Calculated properties

## cubic perovskite RuSrO3
DFT-PBE results
remark: not the ground state
magnetic moment: 2.07 μB/formula unit

## Ru4ScSi3 (No. 123)
DFT (r2SCAN) results
magnetic moment: 0.00 μB/formula unit

## TiP (No. 225)
DFT (r2SCAN) results
magnetic moment: 0.00 μB/formula unit

## sulvanite-type TaCu3Te4
DFT (r2SCAN) results
magnetic moment: 0.00 μB/formula unit

## Ga2FeHf3Sc3 (No. 189)
DFT-PBE results
magnetic moment: 0.00 μB/formula unit

## Fe3Pt2PdNi2 (Pmmm)
DFT (LDA) results
remark: another spin order may be lower
magnetic moment: 10.96 μB/formula unit

## Cu3Hf8YLaCa3SrTe6 (No. 139)
DFT (r2SCAN) results
magnetic moment: 0.00 μB/formula unit

## Np2CrRb2S6 (No. 12)
r2SCAN+rVV10 results
magnetic moment: 10.00 μB/formula unit

## W8Sn2Se11S12 (No. 147)
r2SCAN+rVV10 results
magnetic moment: 0.00 μB/formula unit

## NbGdC2 (No. 194)
DFT (r2SCAN) results
magnetic moment: 7.11 μB/formula unit

## Cs2CoCl6 (Fm-3m)
hybrid DFT (HSE06) results
magnetic moment: 1.00 μB/formula unit

## IrCaSr3O6 (No. 167)
DFT (r2SCAN) results
magnetic moment: 1.00 μB/formula unit

## Mn2AgTl3Cl8 (No. 164)
r2SCAN+U+rVV10 results
magnetic moment: 0.00 μB/formula unit

## AgTaBa (No. 194)
DFT (r2SCAN) results
magnetic moment: 0.00 μB/formula unit

## Ti2Te3S3 (Pm)
r2SCAN+rVV10 results
magnetic moment: 0.00 μB/formula unit

## NaBaPtP (Pnma)
DFT-PBE results
magnetic moment: 0.00 μB/formula unit